DFT results

Rh$_{4}$GaSi$_{3}$ (space group R3, No. 146) / r2SCAN / cell volume (hexagonal axes, Z = 3): 317.0 Å³
KSrIr$_{3}$Si$_{3}$ (space group P4/nmm, No. 129) / r2SCAN+rVV10 / cell volume (16 atoms): 313.4 Å³ / volume per atom: 19.59 Å³
SrMg$_{3}$SnN$_{4}$ (space group Cm, No. 8) / r2SCAN / cell volume (Z = 2): 254.1 Å³ / volume per atom: 14.11 Å³
MoPdPt$_{14}$ (space group P4/mmm, No. 123) / r2SCAN / cell volume (Z = 1): 243.7 Å³
ZnCdTe2 (space group P-4m2) / SevenNet-l3i5 (machine-learned potential) / cell volume: 131.4 Å³ / number of atoms in the cell: 4
RbKCu2O4 (space group Amm2) / MACE-MPA-0+D3(BJ) (machine-learned potential) (remark: doubtful: it relaxed to a cell whose proportions differ from the given one's by over 8%) / cell volume: 289.6 Å³ / number of atoms in the cell: 16
Sr$_{3}$YCoO$_{6}$ (space group R$\bar{3}$c, No. 167) / r2SCAN / cell volume (hexagonal axes): 903.5 Å³ / number of formula units Z: 6
Pt$_{5}$NiAu$_{4}$ (space group P4/mmm, No. 123) / EAM (force field) (remark: doubtful: it relaxed to a cell whose proportions differ from the given one's by over 8%) / cell volume: 152.7 Å³ / number of formula units Z: 1
Ga$_{2}$Al$_{3}$P$_{2}$As$_{3}$ (space group Cm, No. 8) / PBE / cell volume: 449.5 Å³ / number of formula units Z: 2 / volume per atom: 22.48 Å³
Au4TeSe5 (space group I4/m) / r2SCAN / cell volume: 427.0 Å³ / number of atoms in the cell: 20 / volume per atom: 21.35 Å³
zeta-Cu$_{10}$Sb$_{3}$ / r2SCAN / cell volume: 369.2 Å³ / number of formula units Z: 2 / volume per atom: 14.20 Å³
Mg$_{4}$Ag$_{3}$ (space group I4/mmm, No. 139) / r2SCAN / cell volume (Z = 2): 260.5 Å³